DFT results

We ran DFT-PBEsol on trigonal Al2 As1 Ga4 N5 (P3m1) and found that its electronic DOS in a window of about ±0.4 eV centered on the Fermi energy is 0.124 states/eV per atom.